Computed values

| crystal | space group | system | method | remark | result |
|---|---|---|---|---|---|
| zinc-blende tantalum carbide | - | - | LDA (VWN) | - | N(E) within ~0.2 eV of E_F 0.372 states/eV per atom; mean carrier speed at the Fermi energy 6.799 10⁵ m/s |
| monoclinic lithium mercury palladium fluoride (LiHgPd₂F₈) | #12 | - | r2SCAN meta-GGA | - | Curie–Weiss temperature 203 K |
| orthorhombic Pt₃GeBi₂ | #63 | - | r2SCAN meta-GGA | - | density of states at the Fermi level 0.37 per eV per atom |
| tetragonal La-Nb-Ru compound LaNb₂Ru₃ | #123 | ε_biax = +2.4% in the (100) plane | SevenNet-0 (machine-learned potential) | - | minimum optical phonon frequency ω_min at the Γ point (imaginary modes negative) 35.01 cm^-1 |
| tetragonal La-Ni-Al compound La₄Ni₃Al₁₆ | #123 | - | r2SCAN meta-GGA | - | absorptive part of the interband relative permittivity at 3 eV 18; absorptive part of the interband relative permittivity at 5 eV 7.2 |
| trigonal Ba-Sr-Pd compound BaSrPd | #156 | - | r²SCAN+rVV10 | - | Ba 5d partial density of states at the Fermi level per eV per Ba atom 0.40; Sr 4d partial density of states at the Fermi level per eV per Sr atom 0.31; Pd 4d partial density of states at the Fermi level per eV per Pd atom 0.029 |
| Pnma YF3(010) on Fm-3m BaF2(110) | - | - | r²SCAN+rVV10 with HSE06 band edges | - | valence band offset E_v(YF₃) − E_v(BaF₂) 0.0500 eV; conduction band offset E_c(YF₃) − E_c(BaF₂) 1.53 eV |
| monoclinic Ta-Nb-W compound Ta₄Nb₃W₂ | #12 | - | r2SCAN meta-GGA | - | plasma frequency 6.97 eV; rms electron group velocity at E_F 5.63 ×10⁵ m/s; product of resistivity and mean free path 6.06 ×10⁻¹⁶ Ω m²; minimum plasma energy ħω_p 6.35 eV; Drude plasma energy (maximum over directions) 7.91 eV; ρ × λ (best axis) 4.57 ×10⁻¹⁶ Ω m² |
| Au2AgSn | Pmmn | - | r2SCAN meta-GGA | - | small-sphere absorption in water over the 400–700 nm range 12 μm²/μm³; small-sphere absorption in water over the 700–1350 nm range 3.3 μm²/μm³ |
| orthorhombic NiCoGeO₄ | #74 | - | r²SCAN+U | - | distance to the convex hull 19 meV atom⁻¹; theoretical density 5.93 g/cm3 |
| B₄₉N₂₁H₃₀ glass (at.%, mass density 2.272 g cm⁻³) | - | - | r²SCAN+rVV10 | a learned potential made the glass | harmonic phonon specific heat at 500 K 1.73 J/(g K); harmonic phonon specific heat at 600 K 1.94 J/(g K) |
| orthorhombic manganese iron boride (MnFeB₃) | #63 | (131) face | r2SCAN meta-GGA | on (131), next to B and Fe | energy barrier for N₂ dissociation from the molecularly adsorbed state (r²SCAN) 2.03 eV; energy barrier for dissociating gaseous N₂ on the surface (r²SCAN) 1.69 eV; r2SCAN saddle-point energy for N₂ dissociation 1.693 eV |
| orthorhombic erbium cobalt germanide (ErCoGe₂) | #63 | - | r2SCAN meta-GGA | - | spectral reflectance R(λ) at 450 nm 41 %; spectral reflectance R(λ) at 550 nm 38 %; spectral reflectance R(λ) at 633 nm 42 %; spectral reflectance R(λ) at 650 nm 44 % |
| trigonal BaNbSbO₆ | #163 | - | r²SCAN shifted to the HSE06 gap | - | n_o(589 nm) 1.98; index of refraction for c-polarized light (589 nm) 1.89 |
| tetragonal magnesium gallium rhodium oxide (MgGaRhO₄) | #91 | - | r2SCAN meta-GGA | - | mean atoms-in-molecules (AIM) charge on Mg 1.75 e; mean atoms-in-molecules (AIM) charge on Ga 1.98 e; mean atoms-in-molecules (AIM) charge on Rh 1.33 e; mean atoms-in-molecules (AIM) charge on O -1.27 e |
| hexagonal calcium hydride | - | starting from the Cmcm structure | PBEsol+D3 | - | computed direct band gap 2.001 eV |